When Pb4SnTe5 [R-3m] is calculated with r2SCAN+rVV10, the unit-cell volume (hexagonal axes) is 1011 Å³, the number of atoms in the cell is 30 and the volume per atom is 33.70 Å³.
When Sr₃N₂ [R-3c] is calculated with DFT (PBEsol), the cell volume (hexagonal axes, Z = 6) is 658.5 Å³ and the volume per atom is 21.95 Å³.
When Sr₂Ru₂NiIrAs₄ [C222] is calculated with DFT (PBEsol), the conventional cell volume (Z = 2) is 381.2 Å³.
When MgLaAgSi₂ [I-4m2] is calculated with PET-MAD-S 1.6 (machine-learned potential), the cell volume is 204.8 Å³ and the number of formula units Z is 2.
When SrZnAsH [P3m1] is calculated with DFT (LDA), the conventional cell volume (4 atoms) is 69.10 Å³ and the volume per atom is 17.27 Å³.
When Rb₂MoH₄Br₂ [I4/mmm] is calculated with DFT (LDA), the volume of the conventional unit cell is 361.1 Å³ and the number of atoms in the cell is 18.
We ran DFT (r2SCAN) on Li2Mg2In [R-3m] and found that its cell volume V (hexagonal axes) is 293.9 Å³, its number of atoms in the cell is 15 and its volume per atom is 19.59 Å³.
When MgSiPAs [I212121] is calculated with hybrid DFT (HSE06), the unit-cell volume is 351.5 Å³ and the number of atoms in the cell is 16.
When rock-salt LiI is calculated with SevenNet-0 (machine-learned potential), the cell volume is 218.7 Å³, the number of atoms in the cell is 8 and the volume per atom is 27.33 Å³.
We ran DFT (PBE) on Nd₃Ni₃Bi₄ [I-43d] and found that its volume of the conventional unit cell is 960.4 Å³ and its number of formula units Z is 4.
We ran hybrid DFT (HSE06) on sphalerite-type CdTe and found that its volume of the conventional unit cell is 282.7 Å³ and its number of formula units Z is 4.
When K₂Mg₂AsSb [P4mm] is calculated with DFT (PBEsol), the volume of the unit cell is 173.2 Å³ and the number of formula units Z is 1.
When Sn₂Ge₂Se₃Te₃ [Cm] is calculated with DFT (LDA), the unit cell volume is 503.5 Å³ and the number of atoms in the cell is 20.
We ran r2SCAN+U+rVV10 on Cu₁₁O₁₂ [C2/m] and found that its unit cell volume (Z = 2) is 485.8 Å³ and its volume per atom is 10.56 Å³.
When WIrRhAl [I4/mmm] is calculated with MS-PBEl, the cell volume (16 atoms) is 223.5 Å³ and the volume per atom is 13.97 Å³.
We ran HSE06+D3 on 3R-WS2 [R3m] and found that its conventional cell volume (hexagonal axes, 9 atoms) is 162.1 Å³.
We ran r2SCAN+rVV10 on Tl₂HgCdInTa₃O₁₄ [C2/c] and found that its cell volume V (Z = 4) is 1133 Å³.
We ran DFT (LDA) on In₅Ga₃Bi₈ [C2/m] and found that its cell volume (32 atoms) is 888.1 Å³ and its volume per atom is 27.75 Å³.
When ZrTe [P-6m2] is calculated with DFT (LDA), the unit cell volume is 45.95 Å³, the number of formula units Z is 1 and the volume per atom is 22.98 Å³.
When Cd₃MgS₄ [Amm2] is calculated with DFT (r2SCAN), the volume of the conventional unit cell is 395.0 Å³ and the number of atoms in the cell is 16.
When NiAu2Zn [Fm-3m] is calculated with LAK, the volume of the unit cell (Z = 4) is 251.1 Å³.
When wurtzite SiGe [P63mc] is calculated with DFT (LDA), the unit cell volume is 82.28 Å³ and the number of formula units Z is 2.
When K₂PtI₂Br₂ [Cmmm] is calculated with MACE-MPA-0+D3(BJ) (machine-learned potential), the conventional cell volume is 508.8 Å³ and the number of formula units Z is 2.
We ran DFT (r2SCAN) on Sr3Pt2Si4 [C2/m] and found that its unit cell volume is 418.5 Å³ and its number of formula units Z is 2.